α-Zr (space group P63/mmc)
functional: DFT (PBE)
volume of the unit cell: 46.82 Å³
number of atoms in the cell: 2
volume per atom: 23.41 Å³

tetragonal Cl1 Li1 O2 (space group P42/ncm, no. 138)
functional: r²SCAN+D3(BJ)
volume of the unit cell (16 atoms): 216.8 Å³

NaLi2BiBr6 (space group R-3)
functional: r2SCAN meta-GGA
unit cell volume (hexagonal axes): 877.9 Å³
number of formula units Z: 3

triclinic Be4 Cd1 Mg1 Te8 Zn2 (space group P1, no. 1)
functional: r2SCAN meta-GGA
unit-cell volume: 427.4 Å³
number of formula units Z: 1

trigonal Br6 In1 Li1 Mg1 (space group P-31c, no. 163)
functional: r²SCAN+rVV10
conventional cell volume (Z = 2): 479.9 Å³

tetragonal Cl1 F1 Rb1 (space group I4/mmm, no. 139)
functional: DFT (PBEsol)
conventional cell volume (Z = 4): 291.4 Å³

triclinic Al1 Ga1 In2 Se6 (space group P1, no. 1)
functional: r2SCAN meta-GGA
unit cell volume (10 atoms): 275.2 Å³
volume per atom: 27.52 Å³

Cs2SnCl4I2 (space group I4/mmm)
functional: DFT (PBEsol)
volume of the conventional unit cell (Z = 2): 628.5 Å³

RbV3O8 (space group P21/m)
functional: r2SCAN meta-GGA
volume of the unit cell (24 atoms): 332.4 Å³

D019 TiCo3 (space group P63/mmc, no. 194)
functional: r2SCAN meta-GGA
remark: doubtful
unit cell volume: 93.12 Å³
number of formula units Z: 2
volume per atom: 11.64 Å³

tetragonal Ca1 O6 Sr1 Ti1 Zr1 (space group I-4, no. 82)
functional: DFT (PBE)
cell volume V: 255.5 Å³
number of atoms in the cell: 20

Ta2Ga (space group I4/mmm)
functional: r2SCAN meta-GGA
unit cell volume (Z = 2): 101.9 Å³